DFT results

With DFT-r2SCAN, we obtain for TiCoPdZn (space group P4mm) a minimum titanium–cobalt bond distance d_min of 2.54 Å, a minimum cobalt–zinc bond distance d_min of 2.57 Å and a minimum palladium–zinc bond distance d_min of 2.65 Å.
Calculations on a neutral Zn vacancy (Vac(Zn)) in VCo5Zn2 (space group I4/mmm, #139) (relative to the pure elements, supercell of 32 atoms) with DFT-PBEsol yield a defect formation enthalpy ΔH_f of 2.09 eV.
With DFT-r2SCAN, we obtain for Ni7P4 (space group P-6m2, #187) a crystal density of 7.12 g/cm^3.
With r2SCAN+rVV10, we obtain for Ge and Se on each other's sites in GeSe2 (space group Ibam) (charge: 0) (remark: ends as another defect, in which an exchanged atom lies far from the site that it was given) a total energy change on exchanging the positions of two nearby atoms of 2.40 eV.